Calculated properties

compound  space group  theory  sizes of the largest moments within atomic spheres (V) [μB]
tetragonal RaVSi2O7  I4/mmm, #139  HSE06  0.69